Calculated properties

Formula & Method & Magnitude of the lattice strain in the barrier layer [%] \\
\hline
layer of AlInP$_2$ on −1%-strained Ga$_3$InAs$_4$, starting with the cation plane & GGA-PBEsol & 0.618 \\
layer of InAs on +1.5%-strained GaInPAs, starting with the cation plane & GGA-PBEsol & 3.86 \\